Calculated properties

r²SCAN run on ThCr2Si2-type Rh2BaAs2 (I4/mmm, No. 139) finished: highest phonon energy = 32 meV